Simulation summary

compound	space group	method	result
trigonal YMgPt$_2$Zn$_2$	P$\bar{3}$m1	r2SCAN	states at Fermi level with spin-orbit coupling 0.32 per eV per atom; cohesive energy with spin-orbit coupling 4.00 eV/atom
orthorhombic Au$_5$As	Amm2	r2SCAN	states at Fermi level with spin-orbit coupling 0.27 per eV per atom
triclinic Hf$_3$Zr$_4$Fe$_2$	P$\bar{1}$	r2SCAN	states at Fermi level with spin-orbit coupling 0.99 per eV per atom; cohesive energy with spin-orbit coupling 5.46 eV/atom
orthorhombic Sc$_3$Hf$_3$FeTe$_2$	Amm2	r2SCAN	states at Fermi level with spin-orbit coupling 0.74 per eV per atom
orthorhombic TiTa$_6$Ru$_5$	Cmmm	r2SCAN	states at Fermi level with spin-orbit coupling 0.65 per eV per atom; cohesive energy with spin-orbit coupling 7.06 eV/atom
orthorhombic Pd$_5$PtAg$_6$	Immm	r2SCAN	states at Fermi level with spin-orbit coupling 0.37 per eV per atom
Zr6SiBi2	P-62m	r2SCAN	states at Fermi level with spin-orbit coupling 0.36 per eV per atom
Sn4S5	I4/m	r2SCAN+rVV10	states at Fermi level with spin-orbit coupling 0.37 per eV per atom
tetragonal CeNi$_2$Sn$_2$	P4/nmm	r2SCAN	states at Fermi level with spin-orbit coupling 0.66 per eV per atom
NaPu3Br8	No. 166	r2SCAN+rVV10	states at Fermi level with spin-orbit coupling 0.82 per eV per atom
orthorhombic Y$_3$SnSe$_2$	Immm	r2SCAN+rVV10	states at Fermi level with spin-orbit coupling 0.30 per eV per atom
Ta2NbC2	C2/c	r2SCAN	states at Fermi level with spin-orbit coupling 0.34 per eV per atom; cohesive energy with spin-orbit coupling 7.98 eV/atom
orthorhombic Hf$_2$Pd$_3$In	Cmmm	r2SCAN	states at Fermi level with spin-orbit coupling 0.43 per eV per atom
hexagonal Y$_6$IrSb$_2$	P$\bar{6}$2m	r2SCAN+rVV10	states at Fermi level with spin-orbit coupling 0.50 per eV per atom
tetragonal Sc$_2$HfAl	P4/mmm	r2SCAN	states at Fermi level with spin-orbit coupling 0.97 per eV per atom; cohesive energy with spin-orbit coupling 4.61 eV/atom
Sr6Sn2NSe	Fm-3m	r2SCAN+rVV10	states at Fermi level with spin-orbit coupling 0.54 per eV per atom